First-principles data

PBEsol gives the (100) Al2GaPSb2 surface in Imm2 (film 4.2 angstroms in thickness) a surface energy σ of 0.54 J m-2.
r²SCAN gives K3SrCm2O6 in C2/m a net magnetisation of 0.00 μB per formula unit.
r²SCAN gives the (0001) Nb3Se6V surface in P6_322 (terminated by a half-occupied layer of V over 3 Se) a surface energy σ of 0.77 J m-2.
r²SCAN predicts that Ga2Ge5La4 in P2/m has a K0 of 72 GPa.
r²SCAN predicts that Al11FeSr in C2/m has an average Bader volume of Sr of 17.9 Å3, an average Bader volume of Fe of 21.2 Å3 and an average Bader volume of Al of 16.7 Å3.
r²SCAN+rVV10 with HSE06 band edges predicts that a film of CuZn(110) on Zr-terminated CaZrO3(010) has an n-type SBH of 2.23 eV.
r²SCAN+rVV10 gives Ru2Si(100) (Pnma) on an In2S3(001) (I4_1/amd) substrate (remark: this method failed a lab check: work of separation) a separation work of 2.56 J m-2.
LDA gives NaPRb2 in P6_3/mmc (remark: without LO-TO splitting) a maximum zone-center phonon frequency (no LO-TO splitting) of 180 cm⁻¹.
r²SCAN gives Ag2Pt7Sr3 in R-3m a Sr-4d N(EF) per eV per Sr atom of 0.18, a Pt-5d N(EF) per eV per Pt atom of 0.58 and an Ag-4d N(EF) per eV per Ag atom of 0.071.
r²SCAN predicts that Zr5CP3 in P63/mcm has a shear modulus of 95.7 GPa, an E-modulus of 239 GPa, a Poisson's ratio of 0.25, a D_calc of 6.34 g cm⁻³, a hydrostatic bulk modulus of 158 GPa and an AU of 0.35.
rev-vdW-DF2 gives Br5K2STa in I4mm (remark: doubtful) an average electron effective mass of 1.04 m_e.
r²SCAN predicts that CuInTi3 in C2/m has an absolute value of eQV_zz/h at the indium nucleus of 220 MHz and a highest pure quadrupole resonance frequency of indium of 35.4 MHz.
HSE06 with spin–orbit coupling gives LiBaP in P63/mmc an intrinsic carrier concentration ni at T = 900 K of 4.1e+15 per cm³.
WC gives FeIr4In3 in P4/mmm (on the lattice of FeIr4Al3) a density of electronic states g(E) within roughly 0.2 eV on either side of the Fermi level of 0.756 states/eV per atom, a spin polarization near EF of -70.40 % and a highest spin moment of any atom of 2.940 Bohr magnetons.
r²SCAN gives C2LuNb in R-3m a volume of 12.5 Å³/atom.
r²SCAN shifted to the HSE06 gap gives O7TaY3 in P-1 a zero-frequency electronic refractive index of 1.99, a high-frequency dielectric constant ε∞ of 3.95, an index of refraction n for 589 nm light of 2.02, an optical anisotropy Δn in the long-wavelength limit of 0.047, a birefringence at a wavelength of 589 nm of 0.051 and an Abbe number of 40.